Simulation summary

| Crystal | Symmetry | System | Functional | Result |
|---|---|---|---|---|
| InGaZnO4 | R3m | at 10 GPa | r²SCAN | lowest Γ-point phonon frequency excluding acoustic modes (imaginary reported as negative) 87.89 cm-1; Tr(κL)/3 at room temperature 26.56 W/(m K); lattice thermal conductivity perpendicular to the c axis at room temperature 31.21 W/(m K); lattice contribution to the c-axis thermal conductivity at room temperature 17.26 W/(m K); average lattice thermal conductivity of the isotopically pure crystal at room temperature 27.34 W/(m K) |
| HfTi2S6 | P-31m | - | vdW-DF-cx | lowest Γ-point phonon frequency excluding acoustic modes (imaginary reported as negative) 71.75 cm-1 |
| WCoPt | Imm2 | -2% uniaxial strain along [010] | GGA-PBEsol | lowest Γ-point phonon frequency excluding acoustic modes (imaginary reported as negative) 126.2 cm-1 |
| InAlSn2 | P4/mmm | - | r²SCAN | lowest Γ-point phonon frequency excluding acoustic modes (imaginary reported as negative) 22.83 cm-1 |
| CdHe2TiF6 | Fm-3m | - | r²SCAN | lowest Γ-point phonon frequency excluding acoustic modes (imaginary reported as negative) 39.69 cm-1; ε∞ (isotropic average) 2.285; n_avg (long-wavelength limit, mean over directions) 1.512; linear birefringence (e-ray index minus o-ray index) 0.000 |
| B2 RhAl | Pm-3m | (110)-plane biaxial strain: -3%, cell clamped out of plane | CHGNet 0.3.0 (machine-learned potential) | lowest Γ-point phonon frequency excluding acoustic modes (imaginary reported as negative) 222.2 cm-1 |
| BaNi3Li2 | P6/mmm | - | GGA-PBEsol | lowest Γ-point phonon frequency excluding acoustic modes (imaginary reported as negative) 33.08 cm-1; ρab (phonon-limited, 300 K) 25.29 μΩ cm; phonon contribution to the c-axis resistivity at room temperature 41.75 μΩ cm; e-ph coupling constant 0.259; mean free path of electrons at room temperature 7.588 nm |
| AlN | F-43m | [001]–[110] shear strain: +3.6% | HSE | lowest Γ-point phonon frequency excluding acoustic modes (imaginary reported as negative) 650.4 cm-1 |
| KRbNa2Se2 | P4mm | - | PET-OMat-S+D3(BJ) (machine-learned potential) | lowest Γ-point phonon frequency excluding acoustic modes (imaginary reported as negative) 69.63 cm-1; Tr(κL)/3 at room temperature 1.558 W/(m K); lattice thermal conductivity perpendicular to the c axis at room temperature 1.774 W/(m K); lattice contribution to the c-axis thermal conductivity at room temperature 1.126 W/(m K); average lattice thermal conductivity of the isotopically pure crystal at room temperature 1.568 W/(m K) |
| PdNi2Ga | P4/mmm | +1.6% equibiaxial strain in (110) | r²SCAN | lowest Γ-point phonon frequency excluding acoustic modes (imaginary reported as negative) 114.5 cm-1 |
| Re3N | P-6m2 | - | r²SCAN | lowest Γ-point phonon frequency excluding acoustic modes (imaginary reported as negative) 126.0 cm-1 |
| RbCaCO3F | P-6m2 | on the lattice of RbSrCO3F | r²SCAN | lowest Γ-point phonon frequency excluding acoustic modes (imaginary reported as negative) -96.15 cm-1; ε∞ (isotropic average) 2.294; n_avg (long-wavelength limit, mean over directions) 1.514; linear birefringence (e-ray index minus o-ray index) -0.111 |